DFT results

| compound | case | method | remark | result |
|---|---|---|---|---|
| film of Pd(100) on AlGaN2(010) [wurtzite (10-10)] | - | r2SCAN+rVV10 with HSE06 band edges | this method failed a lab check: a barrier's change between two metals on one substrate | φBn 2.57 eV; φBp 1.82 eV |
| film of CuTe(001) on GeAsSe(001) | - | r2SCAN+rVV10 with HSE06 band edges | this method failed a lab check: a barrier's change between two metals on one substrate | φBn 1.04 eV; φBp 1.24 eV |
| I4/mmm Hf3Te2(001) on R-3 ZnGeO3(0001) | - | r2SCAN+rVV10 with HSE06 band edges | this method failed a lab check: a barrier's change between two metals on one substrate | φBn 1.40 eV; φBp 3.06 eV |
| As in place of Si at the interface of C54-TiSi2(111) on Si(001) | 1.12×10¹⁴ per cm² | r2SCAN | an idealized interface; this method failed its lab check | electron SBH 0.35 eV; ΦBp 0.43 eV |